Simulation summary

| Crystal | Space group | Method | Field gradient Vzz (Mo) [×10²¹ V/m²] | Field gradient's asymmetry (Mo) | Quadrupole coupling size (Mo) [MHz] | Highest NQR line (Mo) [MHz] | Field gradient Vzz (Al) [×10²¹ V/m²] | Field gradient's asymmetry (Al) |
|---|---|---|---|---|---|---|---|---|
| ErMo2Al4 | I4/mmm | DFT (r2SCAN) | -11.5 | 0.00 | 6.09 | 1.83 | -3.00 | 0.26 |